DFT results

Sn4SrTe5 [No. 87], temperature: 600 by self-consistent phonons (a learned potential corrected by r²SCAN+rVV10, on DFT's structure as the potential relaxed it when warm) → vibrational free energy at 600 K by SCPH in a potential corrected to r2SCAN -264.6 meV per atom, vibrational entropy at 600 K by SCPH in a potential corrected to r2SCAN 674 J/(mol K)
Cd2HgLi3Sb3 [No. 119], temperature: 600 by self-consistent phonons (a learned potential corrected by r²SCAN, on DFT's structure as the potential relaxed it when warm) → vibrational free energy at 600 K by SCPH in a potential corrected to r2SCAN -197.9 meV per atom, vibrational entropy at 600 K by SCPH in a potential corrected to r2SCAN 514.8 J/(mol K), temperature from which it is stable by SCPH in a potential corrected to r2SCAN 0.0 K, anharmonicity σ, without zero-point motion, at 600 K by SCPH in a potential corrected to r2SCAN 0.46